Calculated properties

Calculations on Cu2ZnSnTe3Se (space group Cm, no. 8) with r2SCAN+rVV10 yield a hyperbolic bandwidth of 0.00 eV, a C* (CIE L*C*h) of 4, a L* colour parameter of 62, a colour coordinate a* of -3, a b* of -2 and a solar absorptivity of a planar surface of 68 %. With r²SCAN, we obtain for Ta8CN7 (space group Fm-3m, no. 225) a hyperbolic bandwidth of 0.00 eV, a C* (CIE L*C*h) of 2, a L* colour parameter of 94, a colour coordinate a* of 1, a b* of 1 and a minimum ħω_p over polarizations of 7.89 eV.